Calculated properties

With PBEsol+SOC, we obtain for NpNi2Si2 (space group I4/mmm) a magnetic moment of 0.00 μB per formula unit.
With DFT (r2SCAN), we obtain for TaFe₆Si₆ (space group P6/mmm) (remark: not the ground state) a magnetic moment of 12.85 μB per formula unit.
With DFT (PBEsol), we obtain for WMn₂InB₄ (space group Pmmm) (remark: another spin order may be lower) a total magnetic moment per formula unit of 2.40 μB.
With BLYP, we obtain for Ni₄Cu (space group C2/m) (remark: another spin order may be lower) a magnetic moment of 1.98 μB/formula unit.
With DFT (r2SCAN), we obtain for Sr₃RuSb₃ (space group P6₃/mcm) a magnetic moment per formula unit of 0.00 μB.
With DFT (r2SCAN), we obtain for FeGeOS (space group P2₁2₁2₁) (remark: other calculations of this phase find no net moment) a magnetic moment of 1.58 μB per formula unit.
With r²SCAN+rVV10, we obtain for La5Pb3 (space group P63/mcm) a magnetic moment per formula unit of 2.92 μB.
Calculations on CoRu (space group P-3m1) with DFT (PBEsol) (remark: doubtful; another spin order may be lower) yield a total magnetization per formula unit of 1.69 Bohr magnetons.
With BLYP, we obtain for IrNi₃ (space group Pmm2) a magnetic moment of 2.31 μB per formula unit.
With rev-vdW-DF2, we obtain for Hf₂AsS₂ (space group R3̄m) a total magnetization per formula unit of 0.00 Bohr magnetons.
With DFT (r2SCAN), we obtain for TiWSn6 (space group C2/m) (remark: another spin order may be lower) a total spin moment per formula unit of 0.75 μB.
Calculations on KAs₈O₁₂(AsF₆) (space group Pmmm) with hybrid DFT (HSE06) yield a total magnetic moment per formula unit of 0.00 μB.
With DFT (PBEsol), we obtain for MnFeCo₃Ni₂Pd (space group C2/c) (remark: another spin order may be lower) a total magnetic moment per formula unit of 11.84 μB.
Calculations on HfZr₂C₂ (space group Fddd) with DFT (r2SCAN) yield a net magnetic moment of 0.00 μB per formula unit.
With hybrid DFT (HSE06), we obtain for Sc3Ru2Fe (space group Cmmm) (remark: another spin order may be lower) a total magnetic moment per formula unit of 2.12 μB.
With DFT (PBEsol), we obtain for Nb₈Fe₁₅Ru (space group R3̄m) (remark: the magnetic order is undecided) a total spin moment per formula unit of 0.00 μB.
Calculations on Ti₂FeCo₂ (space group Immm) with DFT (PBEsol) (remark: another spin order may be lower) yield a magnetic moment of 1.33 μB/formula unit.
With DFT (PBE), we obtain for K₂BaSnSe₄ (space group Fddd) a magnetic moment of 0.00 μB/formula unit.
With r²SCAN+rVV10, we obtain for K₂ReBr₂Cl₄ (space group I4/m) a net magnetic moment of 0.00 μB/formula unit.
Calculations on Ru₂B₃ (space group P6₃/mmc) with DFT (r2SCAN) yield a total magnetic moment of 0.00 μB/formula unit.
With DFT (r2SCAN), we obtain for NaBO₂ (space group I4̄2d) a total magnetization per formula unit of 0.00 Bohr magnetons.
Calculations on InP with DFT (PBEsol) yield a magnetic moment of 0.00 μB per formula unit.
With OFR2, we obtain for Co₂PdNi₃ (space group P2/m) (remark: another spin order may be lower) a total magnetic moment of 5.88 μB/formula unit.
Calculations on CaYRh (space group Pnma) with DFT (r2SCAN) yield a total spin moment of 0.00 μB/formula unit.